Calculations on CaPdBi2 (Cmcm) with r²SCAN+rVV10 yield a B0 of 66 GPa.

With r2SCAN, we obtain for YbNi2As2 (Fmmm) a B0 of 108 GPa.

Calculations on Fe4Ni3PtSi16 (P-4m2) with r2SCAN yield a B0 of 188 GPa.

Calculations on Zn3GeTe2F6 (C2) with r2SCAN yield a B0 of 44 GPa.